Simulation summary

With DFT (r2SCAN), we obtain for potassium uranium oxide (K$_{2}$UO$_{4}$) (Cmmm, No. 65) a volume of the unit cell of 298.8 Å³ and a number of atoms in the cell of 14.

With EAM (force field), we obtain for fluorite-type CuAl$_{2}$ a conventional cell volume of 204.2 Å³ and a number of atoms in the cell of 12.

With r²SCAN+rVV10, we obtain for intermetallic ZrNiCuAl (P6$_{3}$mc, No. 186) a conventional cell volume (Z = 2) of 118.0 Å³.

With SevenNet-0 (machine-learned potential), we obtain for PbHgSeTe (R3m, No. 160) a unit cell volume (hexagonal axes, Z = 3) of 464.7 Å³.

Calculations on potassium silver rhodium fluoride (K$_{2}$AgRhF$_{6}$) (Fm-3m, No. 225) with rev-vdW-DF2 yield a volume of the unit cell (40 atoms) of 646.9 Å³.

With PET-OMat-S (machine-learned potential), we obtain for strontium zinc germanide (SrZnGe) (P-6m2, No. 187) a volume of the unit cell (3 atoms) of 75.92 Å³.

With DFT (PBE), we obtain for Mg$_{4}$Zn$_{4}$Te$_{7}$Se (Pm, No. 6) a cell volume of 498.5 Å³ and a number of formula units Z of 1.

Calculations on Mg$_{3}$SeO$_{2}$ (Cmc2$_{1}$, No. 36) with r²SCAN-L yield a unit-cell volume (Z = 4) of 362.0 Å³.

Calculations on strontium gold oxide (SrAu$_{2}$O$_{2}$) (I4$_{1}$/amd, No. 141) with hybrid DFT (HSE06) yield a conventional cell volume of 356.1 Å³ and a number of formula units Z of 4.

With optB88-vdW, we obtain for strontium aluminum sulfide (SrAl$_{2}$S$_{4}$) (I422, No. 97) a volume of the unit cell of 329.2 Å³ and a number of formula units Z of 2.

With DFT (PBE), we obtain for indium aluminum gallium oxide (In$_{2}$AlGaO$_{6}$) (R3, No. 146) a unit cell volume (hexagonal axes, 30 atoms) of 336.4 Å³.

With DFT-LDA, we obtain for FeSi-type RuSi (P2$_{1}$3, No. 198) a volume of the conventional unit cell (8 atoms) of 101.7 Å³.